First-principles data

DFT (r2SCAN) gives Pd₂Pt₆Zn [P4₂/mnm] a DOS(EF) of 0.93 per eV per atom.
DFT (r2SCAN) gives Pd₃Ag₈ [C2/m] a DOS(EF) of 0.24 per eV per atom.